1. CoCuAl$_2$ intermetallic (space group P4/mmm): DFT-PBE net magnetic moment 0.49 μB per formula unit
2. VSBr (space group P2$_1$/m): r²SCAN+rVV10 net magnetic moment 2.00 μB per formula unit
3. cubic Laves phase ZrZn$_2$: r²SCAN0 net magnetic moment 1.14 μB per formula unit
4. Sr$_2$CdO$_2$I$_2$ (space group P2$_1$/c): r²SCAN+rVV10 net magnetic moment 0.00 μB per formula unit
5. CrRh$_6$Pt intermetallic (space group P4/mmm): AM05 net magnetic moment 0.61 μB per formula unit
6. RbKFeO2 (space group P212121): PBE+U net magnetic moment 0.00 μB per formula unit
7. lutetium magnesium titanium oxide Lu$_2$MgTiO$_6$ (space group P2$_1$/c): DFT-r2SCAN net magnetic moment 0.00 μB per formula unit
8. magnesium nickel oxide Mg$_3$NiO$_4$ (space group P2/c): r²SCAN+U net magnetic moment 0.00 μB per formula unit
9. praseodymium palladium titanium oxide Pr$_2$PdTiO$_7$ (space group Imma): DFT-PBEsol (remark: 4f moments left out) net magnetic moment 0.00 μB per formula unit
10. Pt$_3$CoCu$_6$Al$_2$ intermetallic (space group Cm): DFT-HSE06 (remark: another spin order may be lower) net magnetic moment 2.00 μB per formula unit
11. potassium oxide K$_2$O$_2$ (space group Cmce): DFT-PBE net magnetic moment 0.00 μB per formula unit
12. CuFe2F6 (space group P42/mnm): DFT-r2SCAN net magnetic moment 0.00 μB per formula unit
13. Tl3Ba2UTe6 (space group C2/m): r²SCAN+rVV10 net magnetic moment 0.00 μB per formula unit
14. TeI2Br (space group P-421m): r²SCAN+D4 net magnetic moment 0.00 μB per formula unit
15. tungsten technetium silicide W$_{42}$Tc$_6$Si$_{11}$ (space group Pm): DFT-r2SCAN net magnetic moment 0.00 μB per formula unit
16. lanthanum palladium arsenide LaPdAs$_2$ (space group P4/nmm): DFT-r2SCAN net magnetic moment 0.00 μB per formula unit